First-principles data

| crystal | symmetry | functional | harmonic heat capacity CV at 298 K (r2SCAN) [J/(mol K)] |
|---|---|---|---|
| Sr3Al3N5 | P-1 | r2SCAN, harmonic, at constant volume | 204 |